Crystal  Symmetry  System  Functional  Remark  Result  observed
MgMnGe  P4/nmm  -  r²SCAN+DMFT at 600 K with a fixed double counting  -  DMFT luminous transmittance of a 10 nm thick metallic film 28 %; calculated paramagnetic-state gap in the dynamical mean-field theory calculation of optical properties 0.0 eV; conductivity spectral weight from 0 to 0.5 eV in DMFT, normalised to its band-theory value 87 %; optical absorption coefficient α at λ = 5000 nm (DMFT) 16.9 per μm; DMFT reflectance at 5000 nm 74 %; solar absorptance αs of a planar surface (DMFT) 49.5 %  -
pyrite-type silicon diarsenide  -  conduction electrons  r²SCAN + spin-orbit coupling  The undoped crystal's own electrons and holes change the coefficient by 10 μV/K or more up to 10²¹ per cm³ at 300 K, up to 10²¹ at 600 K and up to 10²¹ at 900 K, and the second set's often at heavier doping and lower temperature too. Those values, of which some even have their sign reversed, hang on the overlap, and on giving electrons and holes the same relaxation time. r2SCAN can close a real gap. HSE06 gives these bands no gap  S (600 K, doping 1e+18 cm⁻³) 10 μV K⁻¹; S (600 K, doping 1e+19 cm⁻³) 10 μV K⁻¹; S (600 K, doping 1e+20 cm⁻³) 10 μV K⁻¹; S (600 K, doping 1e+21 cm⁻³) 5 μV K⁻¹  -
triclinic MnTlLi2Cl6  P-1, no. 2  -  r²SCAN+U+rVV10  -  atomic volume 24.8 Å³ per atom  -
orthorhombic Ru3V5  Cmmm, no. 65  -  r2SCAN  -  magnetization 0.045 T; spin polarization at the Fermi level 42 %  -
tetragonal HfZnN2  I-42d, no. 122  -  r²SCAN shifted to the HSE06 gap  -  refractive index in the long-wavelength limit 2.44; high-frequency dielectric constant ε∞ 5.96; refractive index at 589 nm 2.54; Δn (long-wavelength limit) 0.046; birefringence at 589 nm 0.050; Vd 21  -
Cd3BeS2Te2  Pm  -  r2SCAN  -  electron effective mass m* 0.16 m₀  -
orthorhombic GaAuSm  Pnma, no. 62  -  r2SCAN  -  bulk modulus B 94 GPa  -
hexagonal Ti6Sb2S  P-62m, no. 189  -  r2SCAN  -  electronic DOS at the Fermi energy 0.89 per eV per atom  -
beta-ZrBaP2O8  -  -  PBEsol0  -  calculated energy gap 6.50 eV  -
devitrite (Ca3Na2Si6O16)  -  -  HSE06  -  calculated direct gap Eg^dir 6.28 eV; calculated band gap in the presence of spin-orbit coupling 6.09 eV  -
Al3F11  C2/m  -  r2SCAN  -  self-trapping energy for holes 0.89 eV; self-trapped hole level depth 1.92 eV  -
Zn6Mn2As2Te5  I-4m2  -  HSE06  -  calculated energy gap 1.38 eV  -
Sc5Se7  C2/m  -  r2SCAN  -  reflectance at 450 nm 37 %; reflectance at 550 nm 31 %; reflectance at 633 nm 27 %; reflectance at 650 nm 26 %  -
rutile SnO2  P42/mnm  interstitial H  HSE06  -  (1+/0) thermodynamic transition level above the valence band edge 2.82 eV; donor ionization energy (1+/0) 0.03 eV  -
hexagonal SnAgLa3Se7  P63, no. 173  -  HSE06  -  calculated direct gap Eg^dir 2.38 eV; calculated density 6.17 g/cm3; formation energy ΔEcp relative to the most competing phases -28 meV/atom  density = 6.29 g/cm³ (hexagonal, single crystal, X-ray density)
monoclinic antimonous sulfate (Sb2(SO4)3)  P21/c, no. 14  Cl incorporated on the O sublattice (ClO), site 4e at 0.09 0.55 0.24, in the growth that favours it most  r²SCAN with HSE06 band edges  -  defect formation energy at the valence band maximum (q = +1) -0.79 eV; defect formation energy at the valence band maximum (q = -1) 4.51 eV  -
La2PtSe  Cmcm  -  r2SCAN  -  atomic volume 27.2 Å³ per atom  -
orthorhombic MnAsSe  Pmn21, no. 31  -  HSE06  -  calculated energy gap 0.00 eV  -
monoclinic strontium dialuminate (SrAl4O7)  C2/c, no. 15  -  HSE06  -  calculated direct gap Eg^dir 5.55 eV  SrAl4O7 (C2/c): optical gap = 5.11 eV (powder, doped with 15% Dy3+, combustion synthesis, UV absorption)
orthorhombic AuBaGe2  Cmcm, no. 63  -  r2SCAN  -  C11 79.9 GPa; C12 39.3 GPa; C13 47.3 GPa; C22 104 GPa; C23 54.7 GPa; C33 94.2 GPa  -
Tl5Al3Se8  P-42m  -  r²SCAN+rVV10  -  E above hull 12 meV/atom; cohesion energy 3.53 eV/atom; calculated density 6.78 g/cm3; DFT+SOC formation energy -0.700 eV/atom  -
jeppeite (potassium hexatitanate)  C2/m, no. 12  (010) face, top layer K2Ti6O13, then K2Ti6O13  r2SCAN  -  occupied surface-state energy relative to the VBM 0.25 eV; mean in-plane tensile surface stress 1.7 N/m  -
cubic hafnium(IV) sulfide (HfS2)  Fd-3m, no. 227  p-type carriers  HSE06 + spin-orbit coupling  -  S (900 K, doping 1e+18 cm⁻³) 708 μV K⁻¹; S (900 K, doping 1e+19 cm⁻³) 512 μV K⁻¹; S (900 K, doping 1e+20 cm⁻³) 318 μV K⁻¹; S (900 K, doping 1e+21 cm⁻³) 151 μV K⁻¹  -
rhombohedral Al2B3N5  R3m, no. 160  -0.75% biaxial strain in the (0001) plane  PET-MAD-S 1.6 (machine-learned potential)  -  atomic volume 7.6 Å³ per atom  -